DFT results

We ran DFT-r2SCAN on Ti8NiSn2 (Cm, #8) and found that its volume is 17.3 Å³/atom.

When LiFeWO4Cl (P21/m, #11) is calculated with r²SCAN+U, the electron density of states mass is 6.7 m_e, the effective density of conduction states at 300 K is 4.4e+20 per cm³, the distance to the next conduction band of its spin is 0.00 eV, the hole mass is 10 m_e, the hole density of states mass is 11 m_e and the effective density of valence states at 300 K is 9.7e+20 per cm³.

When NbFeSb half-Heusler is calculated with RPBE, the isotropic shear modulus is 77.3 GPa, the isotropic Young's modulus is 199 GPa, the isotropic Poisson's ratio is 0.289, the elastic constant C11 is 296 GPa, the elastic constant C12 is 87.8 GPa and the elastic constant C13 is 87.8 GPa.

We ran DFT-HSE06 on VIr3 (Pm-3m) and found that its lowest optical phonon at the zone centre (negative if imaginary) is 118.0 cm⁻¹.

We ran DFT-r2SCAN on TiO2 (C2/m, #12) and found that its elastic constant (C44) is 77.2 GPa, its elastic constant (C55) is 30.9 GPa, its elastic constant (C66) is 123 GPa, its elastic constant (C15) is -25.7 GPa, its elastic constant (C25) is -16.3 GPa and its elastic constant (C35) is 3.5 GPa.

We ran DFT-r2SCAN on YMg14Cu (P-6m2, #187) and found that its colour CIELAB (L*) is 92, its colour CIELAB (a*) is 0.00, its colour CIELAB (b*) is 2 and its colour CIELAB (C*) is 2.

We ran DFT-r2SCAN on Hg5Al2 (I4/mmm, #139) (2.5 GPa) and found that its reflectance at 589 nm is 86.95 %, its refractive index at 589 nm is 1.418, its extinction coefficient at 589 nm is 6.134, its refractive index at 193 nm is 0.301 and its extinction coefficient at 193 nm is 1.451.

We ran DFT-r2SCAN on Ti2Fe2Zn (Immm, #71) and found that its permittivity at 633 nm (ε1) is 4.0 and its permittivity at 633 nm (ε2) is 22.

When V4CrMn (P4/mmm, #123) is calculated with DFT-r2SCAN, the magnetic moment is 0.07 μB/atom.

When LiLa2AgO2Se2 (P-4m2) is calculated with r²SCAN shifted to the HSE06 gap, the onset of direct absorption at 1 per μm is 3.02 eV, the computed onset above band gap is 0.05 eV, the onset of direct absorption at 10 per μm is 3.58 eV, the direct absorption at 589 nm is 0.00 per μm and the efficiency of an ideal solar cell 0.5 μm thick by direct absorption is 4.2 %.

We ran r²SCAN+U on SrCo(CO3)2 (P-1) and found that its elastic constant (C45) is -0.2 GPa, its elastic constant (C46) is -15.4 GPa and its elastic constant (C56) is -18.5 GPa.

We ran DFT-r2SCAN on Eu(HF2)2 (Fddd, #70) and found that its electron density of states mass is 0.34 m_e, its effective density of conduction states at 300 K is 5.1e+18 per cm³, its distance to the next conduction band of its spin is 1.58 eV, its distance to the conduction bottom of the other spin is 0.31 eV and its distance to the next valence band of its spin is 0.00 eV.

We ran DD-PBE0 on InAlO3 (R3m) (+0.5% uniaxial strain along [11-20]) and found that its computed smallest direct gap is 4.829 eV.

When Nd2RhSi3 (P6/mmm) is calculated with DFT-r2SCAN, the shear modulus is 65.5 GPa, the Young's modulus is 163 GPa, the Poisson ratio is 0.24, the density is 6.37 g/cm³, the hydrostatic bulk modulus is 102 GPa and the universal anisotropy index is 0.23.

We ran r²SCAN+SOC on holes in Y3AlC3 (Pmma) (remark: The undoped crystal's own electrons and holes change the coefficient by 10 μV/K or more up to 10²¹ per cm³ at 300 K, up to 10²¹ at 600 K and up to 10²¹ at 900 K, and the second set's often at heavier doping and lower temperature too. Those values, of which some even have their sign reversed, hang on the overlap, and on giving electrons and holes the same relaxation time. r2SCAN can close a real gap. HSE06 gives these bands no gap) and found that its Seebeck coefficient at 300 K (doping 1e+18 per cm³) is 2 μV/K, its Seebeck coefficient at 300 K (doping 1e+19 per cm³) is 2 μV/K, its Seebeck coefficient at 300 K (doping 1e+20 per cm³) is 2 μV/K and its Seebeck coefficient at 300 K (doping 1e+21 per cm³) is -1 μV/K.

When LaY2Ag6 (P6/mmm, #191) is calculated with DFT-r2SCAN, the shear modulus is 18.3 GPa, the Young's modulus is 50.3 GPa, the Poisson ratio is 0.38, the density is 7.79 g/cm³, the hydrostatic bulk modulus is 61.2 GPa and the universal anisotropy index is 0.56.

We ran r²SCAN+U on TTB-type K2CeNb5O15 and found that its mean Bader charge (K) is 0.88 e, its mean Bader charge (Ce) is 2.20 e, its mean Bader charge (Nb) is 2.92 e and its mean Bader charge (O) is -1.24 e.

We ran BEEF-vdW on a neutral vacant Cu site (site 3 of 5) in Pt4NiCu11 (Fmmm, #69) (32-atom supercell) and found that its density of states within about 0.4 eV of the Fermi level is 0.638 states/eV per atom.

We ran DFT-r2SCAN on RhSbS (P213, #198) (at a temperature of 600 K) and found that its cubic forces at classical thermal displacements percent of harmonic is 18, its four phonon percent of heat carrying phonons scattering is 5 and its tunnelling percent of conductivity is 1.

We ran DFT-PBEsol on BaNbBiO6 (P312) and found that its lowest optical phonon at the zone centre (negative if imaginary) is 43.26 cm⁻¹, its mean electronic relative permittivity is 4.889 and its long-wavelength refractive index (mean over directions) is 2.211.

When Co4Pt5 (100) (I4/mmm, #139) (top layer 3 Pt, then Co2Pt) is calculated with DFT-r2SCAN, the work function is 5.01 eV.

We ran DFT (LDA) on TiAlV2C4 (010) (C2/m, #12) (5.9 Å thick film) and found that its work function is 4.31 eV.

We ran DFT-r2SCAN on amorphous 65Al2O3–35La2O3 (mol%) (remark: a learned potential made the glass) and found that its static dielectric constant is 15.913.

We ran DFT-PBEsol on CaAu2GaGe (I4mm, #107) and found that its density of states within about 0.2 eV of the Fermi level is 0.394 states/eV per atom, its Drude plasma energy (mean over directions) is 5.717 eV, its Drude plasma energy (in the basal plane) is 5.444 eV, its Drude plasma energy (along c) is 6.227 eV, its resistivity times mean free path, ρλ (mean over directions) is 12.85 10⁻¹⁶ Ω m² and its resistivity times mean free path, ρλ (in the basal plane) is 13.22 10⁻¹⁶ Ω m².